Calculated properties

Task: estimate the r2SCAN result for RbMnAsO [Pmc2_1, #26].
Answer: energy above hull (E_hull) 222 meV per atom, crystal binding energy relative to isolated atoms 3.47 eV per atom and D_calc 4.32 g/cm³

Task: estimate the HSE06 result for olivine-type NaGdGeO4.
Answer: calculated minimum direct band gap 5.54 eV

Task: estimate the r2SCAN result for praseodymium gallate [Pnma, #62].
Answer: Pr rms displacement from equilibrium along a, ⟨u_a²⟩^(1/2), at 298 K 0.071 Å, rms displacement of Pr along the b axis at 298 K 0.065 Å, Pr c-axis RMS displacement at 298 K 0.067 Å, Ga rms displacement from equilibrium along a, ⟨u_a²⟩^(1/2), at 298 K 0.059 Å, rms displacement of Ga along the b axis at 298 K 0.058 Å and Ga c-axis RMS displacement at 298 K 0.058 Å

Task: estimate the r²SCAN+rVV10 result for orthorhombic antiperovskite Ba3SiO.
Answer: energy above hull (E_hull) 0.0 meV per atom, crystal binding energy relative to isolated atoms 4.32 eV per atom and D_calc 4.99 g/cm³